CaLa2YAs4 (P2/m, no. 10) was studied in r²SCAN+rVV10, where its ε_1 at 633 nm equals 4.0 and its optical dielectric constant (imaginary part, 633 nm) equals 6.2. Within vdW-DF3-opt2, PbSnTeSe (R3m) is found to have a volume of 30.7 Å³ per atom. CaSn2S5 (P-1) was studied in r²SCAN+rVV10 shifted to the HSE06 gap, where its principal refractive index at 589 nm (42° from a) equals 2.85, its index of refraction at 44° to the b-axis for a wavelength of 589 nm equals 2.95 and its refractive index n for 589 nm light polarised at 27° to the c axis equals 3.02. Mg2AsN3 (Cmc21, no. 36) was studied in r²SCAN+rVV10, where its crystal density equals 3.85 g/cc, its formation energy ΔE_cp relative to the most competing phases equals -160 meV per atom and its atomization energy per atom equals 4.22 eV/atom. SrCaMoTe4 (Pnma, no. 62) was studied in DFT-r2SCAN, where its largest local moment equals 1.42 μ_B, its saturation magnetisation μ_0M_s equals 0.00 T and its ferromagnetic stabilization energy relative to the lowest competing magnetic order equals -9 meV per magnetic atom. Within r²SCAN+rVV10, a-Sn0.74In0.15Zn0.11O1.815 (remark: a learned potential made the glass) is found to have a mass per unit volume of 6.571 g/cc, an elastic modulus (E) of 123.269 GPa, a mean cation coordination number of 5.808, a mean bond distance of 2.078 Å and a ΔE_form of -1.735 eV/atom. Within r²SCAN+rVV10, Ag2MgSnSe4 (I-4, no. 82) is found to have a mass-specific isochoric heat capacity at 298 K of 0.282 kJ/(kg K). Ba3ZrTi2O9 (P-3m1, no. 164) was studied in DFT-r2SCAN, where its formation energy from the elements equals -3.46 eV/atom. Ca2MnGeO6 (P21/c, no. 14) (at 600 K) was studied in r²SCAN+U, where its median free path ℓ of the phonons that carry heat equals 15 nm, its median v_g of heat-carrying phonons equals 4.4 km s⁻¹ and its median relaxation time of heat-carrying phonons equals 3.5 ps. Sn2TeSe3 (Pmn21, no. 31) was studied in r²SCAN+rVV10, where its V_zz(Te) equals 4.62 ×10²¹ V/m² and its electric field gradient asymmetry η at the tellurium nucleus equals 0.35. R3m InSe(0001) on Fm-3m YN(100) was studied in r²SCAN+rVV10, where its interfacial work of separation equals 0.49 J/m2, its shortest interatomic distance across the interface equals 3.14 Å and its interface dipole potential equals 0.70 eV. Within r²SCAN with HSE06 band edges, a C-on-P substitution (CP) in MgBeSn2P4 (I-4, no. 82) (remark: further charges may be stable) is found to have a number of unpaired electrons (q = 0) of 1 and a number of unpaired electrons (q = -1) of 0.00.